DFT results

Cr3PtN (Pm-3m) by GGA-PBE → M_tot 1.09 μB per formula unit
NbMo2O6 (P42nm) by r2SCAN+U → total spin moment 0.00 μB/formula unit
Pd2CrO4 (Fd-3m) by PBE+U → net magnetic moment 0.00 μB per formula unit
MoO3 (Pnma) by HSE → total spin moment 0.00 μB per formula unit
CoPd (R-3m) by MN15-L → total magnetic moment 2.25 μB per formula unit
Sr8Sc (I4/mmm) by r²SCAN → net magnetic moment 0.00 μB per formula unit
Co2AgAl (P-6m2) by MS2 (remark: another spin order may be lower) → M_tot 2.88 μB per formula unit
CsNiRhF6 (Imma) by r²SCAN → net magnetic moment 0.00 μB/formula unit
Cs2TiF6 (P-3m1) by HSE → magnetic moment 0.00 μB/formula unit
FeCoPt2 (Fm-3m) by PW91 (remark: not the ground state) → total magnetic moment per formula unit 5.55 μB
MnSnTaS6 (P3m1) by PBEsol+SOC (remark: another spin order may be lower) → total magnetic moment per formula unit 2.95 μB
Mn3O4(OH)2 (C2) by r2SCAN+U → total magnetic moment per formula unit 11.0 μB
OsOBr (P2/c) by r2SCAN+rVV10 → net magnetic moment 0.00 μB per formula unit
LaCeCu2Ge2 (P-6m2) by GGA-PBEsol (remark: another spin order may be lower) → net moment 0.76 μB/formula unit
RbLi3Sc2Sb2Te2 (R3m) by r2SCAN+rVV10 → total spin moment per formula unit 0.00 μB
LiMg14MnO16 (P4/mmm) by GGA-PBEsol (remark: another spin order may be lower) → magnetic moment per formula unit 4.00 μB